PET-OMat-S (machine-learned potential) run on NbTa2C3 (I4/mmm) finished: unit cell volume (12 atoms) = 135.6 Å³